Simulation summary

## BeSnAsP (I2₁2₁2₁, No. 24), p-type transport
HSE06+SOC results
Seebeck coefficient at 300 K and a carrier concentration of 1e+18 cm⁻³: 346 μV K⁻¹
Seebeck coefficient at 300 K and a carrier concentration of 1e+19 cm⁻³: 184 μV K⁻¹
Seebeck coefficient at 300 K and a carrier concentration of 1e+20 cm⁻³: 95 μV K⁻¹
Seebeck coefficient at 300 K and a carrier concentration of 1e+21 cm⁻³: 36 μV K⁻¹

## W₂AlInO₈ (P3̄m1, No. 164)
HSE06+BSE results
binding energy of the lowest Q = 0 exciton: 0.864 eV
energy of the first bright exciton: 3.541 eV
index of refraction n at a wavelength of 589 nm accounting for electron-hole attraction: 2.050

## D03 Ta₃W, single phosphorus impurity atom
DFT-r2SCAN results
remark: it replaces Ta
dissolution enthalpy under solute-saturated conditions: 2.05 eV
solute relaxation volume: -5.2 Å³ per solute atom

## tetragonal Cu₂CdGeTe₄ (001) with a cubic ZnTe (100) overlayer
r2SCAN+rVV10 with HSE06 band edges results
Ev(ZnTe) - Ev(Cu₂CdGeTe₄): 0.194 eV
Ec(ZnTe) - Ec(Cu₂CdGeTe₄): 1.70 eV